formula	space group	system	method	remark	result
ordered Hg0.5Zn0.5Te(100)	P-4m2	terminated by a half layer of ZnTe, with HgTe beneath, from the bulk band edges	HSE06	-	surface electron affinity 4.6 eV
C16H17ClO2Sn	Cc	-	r2SCAN+rVV10	-	electrons per atom (filled shells, Sn 5s) 1.1; band centre from the valence band top (filled shells, Sn 5s) -6.10 eV; electrons per atom (filled shells, Sn 5p) 1.5; band centre from the valence band top (filled shells, Sn 5p) -2.47 eV; electrons per atom (filled shells, H 1s) 0.7; band centre from the valence band top (filled shells, H 1s) -4.78 eV
AgGaGeSe4	I-4	free carriers (electrons)	r2SCAN + spin-orbit coupling	-	Seebeck coefficient at 900 K (doping 1e+18 per cm³) -484 μV/K; Seebeck coefficient at 900 K (doping 1e+19 per cm³) -297 μV/K; Seebeck coefficient at 900 K (doping 1e+20 per cm³) -170 μV/K; Seebeck coefficient at 900 K (doping 1e+21 per cm³) -104 μV/K
ZnC2H6	P21/c	-	r2SCAN+rVV10	-	nearest neighbours (C–H) 1.09 Å; nearest neighbours (Zn–C) 1.93 Å
Li3Sn3Ge2	P6_3/mcm	-	r2SCAN	-	width of the hyperbolic range of photon energy 0.00 eV; chroma C* 0.0; lightness L* 93; redness a* 0.00; yellowness b* 0.0; least plasma energy over polarisations 5.11 eV
ilmenite nickel titanium trioxide	-	uniaxial strain ε = -0.5% along [0001]	SevenNet-l3i5 (machine-learned potential)	not the ground state	lowest optical phonon at the zone centre (negative if imaginary) 168.5 cm⁻¹
alpha-TiNI	Pmmn	interstitial N	r2SCAN+rVV10 with HSE06 band edges	further charges may be stable	zero phonon line (electron capture at charge +1) 0.35 eV; relaxation energy (electron capture at charge +1) 0.47 eV; mean phonon energy (electron capture at charge +1) 70 meV; lower bound on the Huang Rhys factor (electron capture at charge +1) 6.7; classical barrier to nonradiative capture (electron capture at charge +1) 0.01 eV
FeGa2(PO4)3	C2	-	r2SCAN+U	-	bulk modulus 36 GPa
AlTiNbO6(100)	P4_2nm	terminated by 3 O, with AlTiNb beneath, from the bulk band edges	HSE06	-	surface electron affinity 5.2 eV
LaScPtFeZn4	Amm2	-	PBEsol	-	energy of formation -0.3 eV/atom
CaMg2Bi2	P-3m1	Te substitutional on Bi (TeBi)	r2SCAN+rVV10 with HSE06 band edges	further charges may be stable	transition level above valence band (+1/0) 1.11 eV; transition level below conduction band (+1/0) 0.01 eV
Li2C2O2N8·4H2O	P-1	-	r2SCAN+rVV10 shifted to the HSE06 gap	-	onset of direct absorption at 1 per μm 4.68 eV; computed onset above band gap 0.25 eV; onset of direct absorption at 10 per μm 4.68 eV; direct absorption at 589 nm 0.00 per μm; efficiency of an ideal solar cell 0.5 μm thick by direct absorption 0.0 %